First-principles data

[r2SCAN+D4] C2H11P2O2N (Cm): calculated min. direct gap = 5.10 eV
[PBEsol, from the optical spectrum] MgPd2Sn (Fm-3m), wavelength: 633, thickness: 10: plasma frequency ω_p of the free electrons = 7.38 eV
[PET-OMat corrected by r2SCAN] Sr2CdUO6 (P2_1/c): linear thermal expansivity α averaged over 300–1200 K in molecular dynamics with a DFT-corrected ML force field = 13.1 ppm/°C, magnitude of the average coefficient of linear thermal expansion between 300 and 1200 K = 13.1 ppm/°C, highest minus lowest linear CTE along the crystallographic axes (300 to 1200 K, molecular dynamics with a DFT-corrected force field) = 17.8 ppm/°C
[r2SCAN] CaMgSn2O6 (R3): net spin moment = 0.0 μ_B/atom